Compound	Symmetry	Functional	Result
SrCu2Ga intermetallic	R-3m, no. 166	r²SCAN+rVV10	unit cell volume (hexagonal axes, 12 atoms) 245.0 Å³
TiNiSi4 (titanium nickel silicide)	R-3m, no. 166	DFT-HSE06	unit cell volume (hexagonal axes) 260.3 Å³; number of atoms in the cell 18
wurtzite InP	P63mc	GFN1-xTB (tight binding)	unit cell volume (Z = 2) 106.8 Å³; volume per atom 26.70 Å³
Sr3Ag2In3	Cmcm	DFT-r2SCAN	unit cell volume (32 atoms) 946.6 Å³
ZrIrAgAl	F-43m	DFT-r2SCAN	unit cell volume 269.1 Å³; number of formula units Z 4
SrPo	Fm-3m	DFT-PBEsol	unit cell volume 308.8 Å³; number of formula units Z 4; volume per atom 38.60 Å³
Bi3Rh3O11 (bismuth rhodium oxide)	Pn-3, no. 201	DFT-r2SCAN	unit cell volume 809.2 Å³; number of atoms in the cell 68
Ca4TiN4 (calcium titanium nitride)	P-1, no. 2	DFT-r2SCAN	unit cell volume 282.1 Å³; number of formula units Z 2